DFT results

Bi12Ni4Sr in Im-3, no. 204 by r2SCAN+rVV10 => mean Bader basin volume (Sr) 20.4 Å³, mean Bader basin volume (Ni) 15.0 Å³, mean Bader basin volume (Bi) 30.5 Å³
Sc2Pd3Au4 in C2/m by mBEEF => density of states within about 0.4 eV of the Fermi level 0.443 states/eV per atom
Pd5Au4Zn in P4/mmm by r2SCAN (remark: metallic, and in good metals electrons carry most of the heat) => bulk over shear modulus 4.32, longitudinal sound speed 3.86 km/s, transverse sound speed 1.62 km/s, mean sound speed 1.83 km/s, Debye temperature 218 K, minimum lattice thermal conductivity 0.63 W/(m K)
cubic trimolybdenum silicide (111)/orthorhombic red lead (110) by r2SCAN+rVV10 => shortest distance across 1.78 Å, interface dipole -0.162 eV
KHTeOF4 in P21, no. 4 by r2SCAN (remark: signs depend on the cell's orientation) => piezoelectric stress coefficient (e34) -0.08 C/m², piezoelectric stress coefficient (e36) 0.08 C/m²
Sc2Ga2Te in R-3m by r2SCAN => absorption of a small sphere in water (400 to 700 nm) 14 μm²/μm³, absorption of a small sphere in water (700 to 1350 nm) 5.0 μm²/μm³
InTl4P3S3 in Pmm2, no. 25 by rSCAN (remark: doubtful: it includes the strain energy of another functional's geometry) => energy of formation -0.07 eV per atom
TlLiO in C2/m, no. 12 by MVS => calculated band gap 0.16 eV
RuTl2Cl4F2 in C2/m, no. 12 by r2SCAN+rVV10 => energy of formation -1.40 eV per atom
Cu2PdRh in Fm-3m, no. 225 by r2SCAN => volume 13.0 Å³ per atom
IrSmGe2 in Immm, no. 71 by r2SCAN => unscreened plasma energy of free electrons 3.17 eV, least unscreened plasma energy over polarisations 2.20 eV, lowest plasmon 17.14 eV, sunlight absorbed by an opaque piece 51 %, daylight through a 10 nm film 30 %, width of hyperbolic range 0.00 eV
Zn4P6ON12 in I-43m, no. 217, native N interstitial (N_i) by r2SCAN with HSE06 band edges => transition level above valence band (+1/0) 1.31 eV, transition level below conduction band (+1/0) 3.32 eV, transition level above valence band (0/-1) 3.18 eV, transition level below conduction band (0/-1) 1.45 eV
Cs2MgSn in Cmcm by r2SCAN => density 3.65 g/cm³, energy above competing phases 36 meV/atom, cohesive energy 1.79 eV/atom, states at Fermi level 0.03 per eV per atom
Bi7In6Ba4 in Im-3m, no. 229 by r2SCAN+rVV10 => plasma frequency 2.95 eV, rms Fermi velocity 6.67 ×10⁵ m/s, resistivity times mean free path 41.5 ×10⁻¹⁶ Ω m²
B4P2AsSb in P-4m2, Te substituting for As, 1 in 8 by optB88-vdW => calculated widest gap near the Fermi level 0.829 eV, calculated gap between filled and empty levels 0.000 eV
CaSc2Ru in P4/mmm by HSE06 => energy of formation -0.39 eV per atom
CsPN2 in C2/c by HSE06 => calculated band gap 4.71 eV
CaPd2Sn in P63/mmc by SevenNet-0 (machine-learned potential) (remark: without LO-TO splitting) => top optical phonon 166 cm⁻¹
Bi2NiMnO6 (bismuth nickel manganese oxide) in C2/c, no. 15, (101) surface by r2SCAN+U => surface energy 1.03 J/m²
NaCl-type thorium monophosphide (100)/tetragonal tantalum phosphide (001) by r2SCAN+rVV10 => shortest distance across 2.48 Å, contact potential -1.70 eV
TaLi5O5 in C2/m, no. 12, C replacing O (C_O) by the study of a defect (r2SCAN, along one configuration coordinate) => width of the defect's emission band at half its height, at 300 K 0.70 eV, defect's Huang-Rhys factor 18.4
C8H10N4OS2 in P21 by r2SCAN+rVV10 shifted to the HSE06 gap => refractive index at 589 nm (at 3° from a) 1.70, refractive index at 589 nm (along b) 1.98, refractive index at 589 nm (nearly perpendicular to the ab plane) 2.06
CsAg(SeO4)2 in C2/m by r2SCAN => bulk modulus 23 GPa
PtSr2N2 in I4/mmm, no. 139 by r2SCAN + SOC (remark: may be wrong, to judge by measurements) => magnetic anisotropy constant -40.7 MJ/m³, magnetic anisotropy energy -24 meV per magnetic atom